Computed values

When AlZr2SiTe2 in P-4m2 is calculated with r²SCAN, the line resistivity at 8 nm linewidth and 300 K (square cross-section, r2SCAN) is 50.4 μΩ·cm.
We ran r²SCAN on CaNi2Si in P63/mmc, #194 and found that its line resistivity at 8 nm linewidth and 300 K (square cross-section, r2SCAN) is 15.0 μΩ·cm.
When Li2PtH2 in I4/mmm, #139 is calculated with r²SCAN, the line resistivity at 8 nm linewidth and 300 K (square cross-section, r2SCAN) is 9.9 μΩ·cm.
When LaI in R-3m is calculated with r²SCAN, the line resistivity at 8 nm linewidth and 300 K (square cross-section, r2SCAN) is 42.7 μΩ·cm.
When CaZnSi in P-6m2, #187 is calculated with r²SCAN, the line resistivity at 8 nm linewidth and 300 K (square cross-section, r2SCAN) is 48.9 μΩ·cm.
We ran r²SCAN on TiCuGa2 in P4/mmm, #123 and found that its line resistivity at 8 nm linewidth and 300 K (square cross-section, r2SCAN) is 21.4 μΩ·cm.
We ran r²SCAN on LiMgCuBe3 in R3m, #160 and found that its line resistivity at 8 nm linewidth and 300 K (square cross-section, r2SCAN) is 20.2 μΩ·cm.
When LiPdZn2 in Fm-3m, #225 is calculated with r²SCAN, the line resistivity at 8 nm linewidth and 300 K (square cross-section, r2SCAN) is 17.0 μΩ·cm.